compound & space group & method & result \\
\hline
dirubidium chromate & Pnma, orthorhombic & AMSET without the carriers' screening of phonons (r2SCAN's bands fitted to HSE06's, with spin-orbit coupling) & polar optical phonon (POP) fraction of intrinsic electron scattering at 900 K 99 %; thermoelectric power factor (PF) anisotropy ratio, best/worst axis, with electron doping optimised for the best axis (AMSET, T = 900 K) 2.8; peak n-type thermoelectric power factor S²σ at 900 K along the most favorable axis, from AMSET 0.2 μW/(cm K²); electrical conductivity σ calculated with AMSET for 10¹⁹ cm⁻³ electron doping at 900 K 0.00 S/cm; AMSET carrier mobility at an n-type doping level of 10¹⁹ cm⁻³ and T = 900 K 0.0 cm2/V·s \\
F$_{6}$GaHgRb & P312, trigonal & DFT (PBEsol) & computed min. direct gap 3.160 eV \\